Calculated properties

crystal & space group & method & result \\
\hline
Al$_2$Ti & #63 & LDA & cell volume V 184.5 Å³; number of formula units Z 4; volume per atom 15.38 Å³ \\
BaGa$_2$In$_2$Mg$_4$Sr & #38 & HISS & cell volume V 542.5 Å³; number of formula units Z 2; volume per atom 27.13 Å³ \\
InMnSn & #47 & PET-OMat-S (machine-learned potential) & cell volume V 131.6 Å³; number of atoms in the cell 6; volume per atom 21.93 Å³ \\
alpha-Al$_2$B$_2$O$_7$Rb$_2$ & - & r²SCAN & cell volume V 775.3 Å³; number of formula units Z 4 \\
AgAu$_2$Pd$_2$Sn & #115 & PET-OMat-S (machine-learned potential) & cell volume V 124.2 Å³; number of formula units Z 1 \\
Bi$_2$Li$_2$O$_4$Se$_2$Zr & #139 & r2SCAN+D3(BJ) & cell volume V (22 atoms) 336.9 Å³ \\
GeSiTe3 & P21/c & r²SCAN & cell volume V (Z = 4) 728.0 Å³ \\
hexagonal WC & P-6m2 & PBE+SOC & cell volume V (Z = 1) 20.98 Å³; volume per atom 10.49 Å³ \\
Al$_4$CoRu$_3$ & #139 & r²SCAN & cell volume V 205.9 Å³; number of atoms in the cell 16 \\
Cd$_3$Hg$_2$Se$_4$Te & #44 & PBEsol & cell volume V 590.5 Å³; number of formula units Z 2 \\
AlCu$_2$Ti & #194 & PBEsol & cell volume V 109.5 Å³; number of formula units Z 2 \\
In$_2$NSb & #115 & LDA & cell volume V (Z = 1) 93.50 Å³; volume per atom 23.37 Å³ \\